Computed values

According to r2SCAN, trigonal Zn₂SrN₂ (P3̄m1, trigonal) has a cell volume V of 67.05 Å³ and a number of atoms in the cell of 5.
At the PBEsol level, trigonal CrTiZrN₃ (P3m1, trigonal) (remark: not the ground state) shows a unit-cell volume (6 atoms) of 58.76 Å³ and a volume per atom of 9.793 Å³.
At the r²SCAN+U level, trigonal MnInO₅B (P3, trigonal) shows a volume of the unit cell of 480.0 Å³ and a number of atoms in the cell of 48.
At the r²SCAN+rVV10 level, rhombohedral LiSbTe₂ (R3̄m, rhombohedral) shows a unit cell volume (hexagonal axes, Z = 3) of 338.4 Å³ and a volume per atom of 28.20 Å³.
At the SCAN level, KGaS2 (I-42d) shows a cell volume V of 401.5 Å³ and a number of formula units Z of 4.
At the rev-vdW-DF2 level, tolbachite (cupric chloride) (C2/m, monoclinic) shows a volume of the conventional unit cell of 128.6 Å³ and a number of atoms in the cell of 6.
At the PBEsol level, rhombohedral Ba₂AsI (R3̄m, rhombohedral) shows a volume of the unit cell (hexagonal axes, Z = 3) of 481.5 Å³ and a volume per atom of 40.12 Å³.
At the r²SCAN+rVV10 level, orthorhombic Al₂ZnPt₅ (Cmmm, orthorhombic) shows a unit cell volume of 229.4 Å³ and a number of atoms in the cell of 16.
At the r2SCAN level, cubic trimagnesium diphosphide (Pn3̄m, cubic) shows a unit cell volume of 214.1 Å³, a number of atoms in the cell of 10 and a volume per atom of 21.41 Å³.
At the r2SCAN level, HgIn4As4Se (R3m) shows a volume of the unit cell (hexagonal axes, 30 atoms) of 862.4 Å³.
According to WC, monoclinic YHgOSe (C2, monoclinic) has a cell volume of 326.5 Å³ and a number of formula units Z of 4.
At the MACE-MPA-0 (machine-learned potential) level, tetragonal Pd₇LaAs₂ (I4/mmm, tetragonal) shows a volume of the unit cell of 359.7 Å³ and a number of formula units Z of 2.
At the SCAN+rVV10 level, trigonal sodium titanium disulfide (P3̄m1, trigonal) shows a unit cell volume of 71.06 Å³ and a number of atoms in the cell of 4.
According to PBEsol, orthorhombic Al₄PtPd₁₁ (Amm2, orthorhombic) has a volume of the conventional unit cell (Z = 2) of 457.7 Å³.
According to r²SCANh, 3R-ScAgO₂ has a conventional cell volume (hexagonal axes, 12 atoms) of 164.8 Å³.
At the r2SCAN level, monoclinic Sn₂Ge₂S₃Se (Cm, monoclinic) (remark: doubtful: it relaxed to a cell whose proportions differ from the given one's by over 8%) shows a cell volume of 388.9 Å³ and a number of atoms in the cell of 16.